Simulation summary

As₂Se₂S [#14] | HSE06+D3 | cell volume (Z = 4) 467.0 Å³